DFT results

When BaHg₂As₂O₈ (space group P-1, triclinic) is calculated with AFQMC on cohesion (against r2SCAN), the AFQMC correction to the cohesive energy is 0.03 eV atom⁻¹. We ran AFQMC on cohesion (against r2SCAN+rVV10) on Cs₂GeCl₆ (space group Fm-3m, cubic) and found that its AFQMC correction to the cohesive energy is -0.02 eV atom⁻¹. We ran AFQMC on cohesion (against r2SCAN+rVV10) on ZrSeS (space group P2₁/m, monoclinic) and found that its AFQMC correction to the cohesive energy is 0.01 eV atom⁻¹.